DFT results

When Rb2SCl4 (I4/mmm) is calculated with r2SCAN+rVV10 shifted to the HSE06 gap, the n_⊥c (λ = 589 nm) is 2.05 and the n_c(589 nm) is 1.57.
When crystalline NbPt in contact with a-HfO₂, with 7 interfacial O atoms per nm² is calculated with DFT-r2SCAN (remark: a learned potential made the glass; this method failed its lab check), the effective work function is 4.746 eV.
We ran DFT-HSE06 on tetragonal MoNiCu (I4mm, no. 107) and found that its min. optical phonon freq. at Γ (imag. as negative) is 158.7 1/cm.
When rhombohedral NiZn₂Cu₄ (R3m, no. 160) (keeping the NiAg₂Cu₄ lattice) is calculated with optPBE-vdW, the calculated band gap E_g is 0.00 eV.
When tetragonal KSi (I4₁/acd, no. 142) (calculated at 300 K) is calculated with DFT-r2SCAN, the a-axis lattice thermal conductivity is 0.69 W/m·K, the b-axis lattice thermal conductivity is 0.69 W/m·K and the lattice thermal conductivity κ_l in the c direction is 0.59 W/m·K.
When trigonal Sr₃Fe₂PtO₉ (P3̄m1, no. 164) is calculated with r2SCAN+U, the calculated band gap E_g is 0.00 eV.
We ran r2SCAN+rVV10 on monoclinic Rb₃Pu₂TiSe₆ (C2/m, no. 12) and found that its convex hull distance ΔE_hull is 37 meV/atom, its cohesive energy (E_coh) is 4.25 eV atom⁻¹, its crystallographic density D_x is 5.91 g cm⁻³ and its formation energy per atom including spin-orbit coupling is -1.647 eV atom⁻¹.
When the NiSb(101̄1) [P6₃/mmc]/ZrO₂(111) [P2₁/c] contact is calculated with r2SCAN+rVV10 with HSE06 band edges (remark: this method failed a lab check: a barrier's change between two metals on one substrate), the electron injection barrier is 1.47 eV and the hole injection barrier is 3.73 eV.
We ran DFT-HSE06 on the C(1s) photoemission peak of monoclinic Ag₂CO₃ and found that its BE relative to the VBM is 287.39 eV.
When trigonal SrMgZn₂Ge₂ (P3̄m1, no. 164) is calculated with PET-OMAD-S (machine-learned potential), the min. optical phonon freq. at Γ (imag. as negative) is 51.70 1/cm.
We ran r2SCAN+rVV10 on monoclinic Li₃Sr₂USe₆ (C2/m, no. 12) and found that its m_e* along a is 4.8 m_0 and its m_e* along b is 6.8 m_0.
When monoclinic CuAl₂Se₃I (Cm, no. 8) is calculated with r2SCAN+SOC, the valence-band spin splitting is 0.00 meV, the valence-band linear Rashba/Dresselhaus spin-splitting coefficient is 0.09 eV Å, the SOC-induced conduction-band spin splitting is 0.00 meV and the coefficient α of the linear-in-k spin splitting in the conduction band is 0.06 eV Å.
We ran DFT-r2SCAN on Hf₂SnC MAX phase (0001) and found that its E_surf is 1.91 J/m^2.
When CaNiGe2O6 (C2/c) is calculated with r2SCAN+U, the average atomic basin volume of calcium from Bader analysis is 11.7 Å³, the average atomic basin volume of nickel from Bader analysis is 8.9 Å³, the average atomic basin volume of germanium from Bader analysis is 7.8 Å³ and the average atomic basin volume of oxygen from Bader analysis is 13.6 Å³.
We ran DFT-r2SCAN on monoclinic Y₃PO₃ (C2/m, no. 12) and found that its convex hull distance ΔE_hull is 99 meV/atom, its cohesive energy (E_coh) is 6.67 eV atom⁻¹ and its crystallographic density D_x is 4.79 g cm⁻³.
We ran r2SCAN with HSE06 band edges on F on S's site in Rb2Ag4S3 (C2/m) (site 4i at 0.36 0 0.46, in the growth that favours it most) (remark: further charges may be stable) and found that its formation energy at the VBM for charge state +1 is 0.64 eV and its formation energy at the VBM for charge state -1 is 2.30 eV.
When InAlP2 (I-42d) (at 300 K) is calculated with DFT-r2SCAN, the median free path of the heat carriers is 880 nm, the median velocity of the phonons responsible for heat conduction is 3.1 km s⁻¹ and the median phonon lifetime (heat-carrying modes) is 240 ps.
We ran GFN1-xTB (tight binding) on B4NP2As (P3m1) and found that its cell volume per atom is 10.8 Å^3/atom.
When holes in the valence band of tetragonal ZnBeGe₂N₄ (I4̄, no. 82) is calculated with HSE06+SOC, the maximum power factor divided by relaxation time at room temperature with a Seebeck coefficient magnitude of at least 100 μV/K is 18 ×10¹⁰ W/(m K² s).
We ran an optimally tuned hybrid with spin-orbit coupling on hexagonal SrAgP (P6₃/mmc, no. 194) and found that its calculated band gap E_g is 0.81 eV.
When rhombohedral Sc₄TiS₈ (R3̄m, no. 166) is calculated with DFT-r2SCAN, the magnetization M is 0.00 Bohr magnetons per atom.
When trigonal PbCd₂STe₂ (112̄0) (P3m1, no. 156) (4.7 Å slab) is calculated with DFT-PBEsol, the CBM depth below vacuum is 3.23 eV.
We ran r2SCAN+rVV10 on Y2H2BrCl3 (P3m1) and found that its mean net atomic charge of Y from Bader analysis is 2.06 e, its mean net atomic charge of H from Bader analysis is -0.63 e, its mean net atomic charge of Br from Bader analysis is -0.67 e and its mean net atomic charge of Cl from Bader analysis is -0.73 e.
We ran DFT-r2SCAN on trigonal Y₂ZrN₃ (P3̄m1, no. 164) (at 12 GPa) and found that its lattice parameter a is 3.306 Å, its c-axis lattice parameter is 8.175 Å, its crystallographic density D_x is 6.675 g cm⁻³, its average nearest-neighbor distance ⟨d_NN⟩ is 2.317 Å, its distance from yttrium to the closest atom in its first coordination shell is 2.358 Å and its longest Y–neighbour distance in the first coordination sphere is 2.404 Å.
When lithium interstitial migration in Al₂O₃ (corundum, q = +1) is calculated with RPA+ on r2SCAN's orbitals (remark: this method missed its lab check), the hopping barrier within the (0 0 1) plane is 2.71 eV.
When Sc3C4 (P4/mnc) is calculated with DFT-r2SCAN, the 11 component of the elastic stiffness tensor in Voigt notation is 288 GPa, the 12 component of the elastic stiffness tensor in Voigt notation is 64.9 GPa, the 13 component of the elastic stiffness tensor in Voigt notation is 71.8 GPa, the 33 component of the elastic stiffness tensor in Voigt notation is 289 GPa, the 44 component of the elastic stiffness tensor in Voigt notation is 68.5 GPa and the 66 component of the elastic stiffness tensor in Voigt notation is 112 GPa.
We ran r2SCAN+rVV10 on tetragonal CsRbGeI₄ (I4mm, no. 107) and found that its Rb quadrupolar coupling magnitude is 3.40 MHz, its highest Rb NQR frequency is 1.70 MHz, its Ge-site V_zz is 1.41 ×10²¹ V/m², its germanium electric field gradient (EFG) asymmetry parameter is 0.00, its Ge quadrupolar coupling magnitude is 6.69 MHz and its highest Ge NQR frequency is 1.12 MHz.
We ran DFT-r2SCAN on YCoPdSi2 (I-4m2) and found that its plasma energy is 3.62 eV, its root mean square (RMS) electron velocity on the Fermi surface is 4.37 ×10⁵ m/s, its ρ_0 × λ is 17.5 ×10⁻¹⁶ Ω m², its minimum plasma frequency is 2.98 eV, its max. plasma freq. is 4.63 eV and its ρ × λ (best axis) is 11.6 ×10⁻¹⁶ Ω m².
When ZnIn2SnO6 (R3) is calculated with the study of doping limits (r2SCAN+rVV10, against HSE06's band edges), the E_C − E_F at the n-type doping limit is -0.786 eV and the Fermi-level limit for hole doping, measured upward from the top of the valence band is 2.33 eV.
When trigonal HfZr₂C₂ (P3m1, no. 156) is calculated with MS1, the density of electronic states g(E) within roughly 0.2 eV on either side of the Fermi level is 0.234 states/eV per atom.
We ran PBEsol+U on trigonal RbNiO₆I (P312, no. 149) (at 4.5 GPa) and found that its effective mass of electrons is 2.47 m_0.
We ran DFT-HSE06 on Cd on Ga's site next to Cd on Ga's site in zinc-blende GaP (F-43m) and found that its spin magnetic moment in the -1 charge state is 1 Bohr magnetons and its spin magnetic moment in the -2 charge state is 0 Bohr magnetons.